Simulation summary

PBEsol+U run on GdPt₄In (F-43m, No. 216) finished: net moment = 7.12 μB/formula unit
r2SCAN run on Ca₆ThO₈ (Fm-3m, No. 225) finished: magnetic moment = 0.00 μB per formula unit